Computed values

## YSc3GaN5 [Imm2]
r2SCAN results
unit-cell volume (20 atoms): 236.1 Å³

## PtNiAl2 [Pmn21]
PBE results
unit-cell volume: 112.8 Å³
number of atoms in the cell: 8

## cubic InS [Fm3̄m]
LDA results
unit-cell volume: 170.6 Å³
number of atoms in the cell: 8

## tetragonal Sc₂IrGa₅ [I4/mmm]
r2SCAN results
unit-cell volume: 259.2 Å³
number of atoms in the cell: 16

## tetragonal TaZr₂ [I4/mmm]
vdW-DF2 results
unit-cell volume: 137.9 Å³
number of atoms in the cell: 6

## InGaN2 [P-6m2]
LDA results
unit-cell volume: 51.87 Å³
number of formula units Z: 1
volume per atom: 12.97 Å³

## rhombohedral Sc₄InN₅ [R3̄m]
PET-MAD-S 1.6 (machine-learned potential) results
unit-cell volume (hexagonal axes): 345.3 Å³
number of formula units Z: 3
volume per atom: 11.51 Å³

## hexagonal RePt₂ [P6₃/mmc]
r2SCAN results
unit-cell volume: 90.18 Å³
number of formula units Z: 2

## tetragonal Au₂CuSb [P4/mmm]
LDA results
unit-cell volume (Z = 1): 69.82 Å³

## tetragonal Pb₂Cl₅F [I4mm]
vdW-DF results
remark: doubtful: it relaxed to a cell whose proportions differ from the given one's by over 8%
unit-cell volume (16 atoms): 609.6 Å³

## orthorhombic ordered Ga₀.₅Al₀.₅As₀.₂₅P₀.₇₅ [Fmm2]
PBE results
unit-cell volume (32 atoms): 688.7 Å³
volume per atom: 21.52 Å³

## orthorhombic MoGeSi [Cmcm]
PET-OMat-S (machine-learned potential) results
unit-cell volume: 173.3 Å³
number of formula units Z: 4

## V2CSn [R-3m]
r2SCAN+SOC results
unit-cell volume (hexagonal axes): 164.6 Å³
number of formula units Z: 3

## trigonal Cd₆Hg₂Se₅Te₃ [P3m1]
r2SCAN results
unit-cell volume: 501.2 Å³
number of formula units Z: 1

## tetragonal Fe₂Co₃Ga [P4/mmm]
PET-OMat-S (machine-learned potential) results
unit-cell volume: 70.07 Å³
number of formula units Z: 1
volume per atom: 11.68 Å³

## tetragonal BaSiCl₅F [I4mm]
LDA results
unit-cell volume: 488.9 Å³
number of atoms in the cell: 16
volume per atom: 30.55 Å³

## hexagonal GaTi₃N₂ [P6₃/mmc]
r2SCAN results
unit-cell volume (12 atoms): 141.0 Å³

## trigonal AgHf₂N₃ [P3̄m1]
PET-OMAD-S+D3(BJ) (machine-learned potential) results
unit-cell volume (Z = 1): 72.69 Å³
volume per atom: 12.12 Å³

## monoclinic Mn₃FeB₃C [Pm]
r2SCAN+rVV10 results
unit-cell volume: 66.29 Å³
number of formula units Z: 1

## Ba2Mg2As2O [I4/mmm]
MACE-MPA-0 (machine-learned potential) results
unit-cell volume: 334.5 Å³
number of formula units Z: 2

## SrCo2GeN [Cmcm]
r2SCAN results
unit-cell volume: 293.4 Å³
number of formula units Z: 4
volume per atom: 14.67 Å³

## triclinic SrCl₄ [P1̄]
r2SCAN results
unit-cell volume: 295.5 Å³
number of formula units Z: 2

## orthorhombic Ca₃MgS₃O [Amm2]
r2SCAN results
unit-cell volume: 335.8 Å³
number of formula units Z: 2

## hexagonal Ir₃PdSb₄ [P6₃/mmc]
r2SCAN results
unit-cell volume: 317.0 Å³
number of atoms in the cell: 16
volume per atom: 19.81 Å³